Calculated properties

## LaMnFeCrN4 (space group P4/nmm)
r2SCAN meta-GGA results
density ρ: 6.17 g/cm^3
energy relative to competing phases: 223 meV per atom
energy of cohesion: 4.96 eV/atom
density of states at the Fermi energy: 0.42 per eV per atom

## GdGaSn2 (space group P4/mmm)
r2SCAN meta-GGA results
compression modulus: 65 GPa

## film of TaSi2 on BeTe(001)
r2SCAN with HSE06 band edges results
remark: this method failed a lab check: a barrier's change between two contacts on one III–V crystal; this method failed a lab check: a barrier's change between two nitrides or other such compounds on Si or Ge
Schottky barrier height for electrons: 1.79 eV
Schottky barrier height for holes: 0.615 eV

## Sc2GaSn3 (space group I41/amd)
r2SCAN meta-GGA results
perceptual lightness L*: 81
colour parameter a*: -1
b* value: 3
CIELAB chroma C*: 3

## tetragonal Zr2Pd2CuAgIn2 (space group P-4m2)
r2SCAN meta-GGA results
main component Vzz of the EFG tensor at Zr: -0.93 ×10²¹ V/m²
Zr-site field-gradient asymmetry parameter: 0.02
unsigned quadrupole coupling constant (QCC) of Zr: 3.96 MHz
Zr NQR frequency ν_NQR (highest line): 1.19 MHz
main component Vzz of the EFG tensor at Cu: 0.11 ×10²¹ V/m²
Cu-site field-gradient asymmetry parameter: 0.00

## cubic BAs (space group F-43m), C on As's site next to a vacancy of As
HSE06 hybrid DFT results
remark: C_As–v_As(0) can rearrange into a lower defect; at or just beyond a band edge in HSE06
(+/0) CTL above the VBM: -0.06 eV
(+/0) CTL below the CBM: 1.88 eV

## tetragonal ZrSi4C5 (space group I-4)
vdW-DF3-opt1 results
computed minimum direct energy gap: 1.994 eV

## tetragonal La2IrAuC (space group P4/mmm)
r2SCAN meta-GGA results
heat of formation: -0.7 eV/atom

## tetragonal TiSnO4 (space group I41md), Al at the Sn position, in the growth that favours it most
r2SCAN with HSE06 band edges results
formation energy in the +1 charge state with the Fermi level at the valence band maximum: 1.55 eV

## BaMgZn2Al (space group I4mm)
r2SCAN meta-GGA results
heat of formation: -0.1 eV/atom

## Si0.76La0.24OxNy glass (N/(N+O) = 0.48)
r2SCAN meta-GGA results
remark: a learned potential made the glass
total dielectric constant (electronic + ionic): 11.029

## Zr2GaGe (space group P21/m)
r2SCAN meta-GGA results
rigidity modulus: 81.9 GPa
Young's modulus: 203 GPa
Poisson's ratio: 0.24
density ρ: 7.12 g/cm^3
bulk modulus −V(∂P/∂V): 129 GPa
universal anisotropic index: 0.77